Computed values

PdTe, (11-20)-oriented film, about 10 Å thick, with Pt for the outermost Pd by r2SCAN+rVV10 → vacuum work function 4.8 eV
monoclinic Pt5P2 [C2/c, monoclinic], (110) facet, P termination above Pt by r2SCAN → vacuum work function 5.3 eV